Calculated properties

ZnMoF6 [R-3, no. 148]
functional: r2SCAN+U and HSE06
strongest infrared line: 518 cm-1
strongest infrared line's intensity: 1315 km/mol
total infrared intensity: 2771 km/mol
highest polar longitudinal frequency: 671 cm-1

La3MnGa5O14 [P321, no. 150]
functional: r2SCAN+U and HSE06
strongest infrared line: 619 cm-1
strongest infrared line's intensity: 1592 km/mol
total infrared intensity: 16799 km/mol
highest polar longitudinal frequency: 763 cm-1

orthorhombic-I zirconium oxide
functional: r2SCAN
strongest infrared line: 362 cm-1
strongest infrared line's intensity: 849 km/mol
total infrared intensity: 3802 km/mol
highest polar longitudinal frequency: 798 cm-1
expt.: ZrO2 (fluorite, Fm-3m): zone-centre LO phonon 680 cm⁻¹

Sr2PdPtO6 [R-3, no. 148]
functional: r2SCAN
strongest infrared line: 554 cm-1
strongest infrared line's intensity: 4554 km/mol
total infrared intensity: 9819 km/mol
highest polar longitudinal frequency: 599 cm-1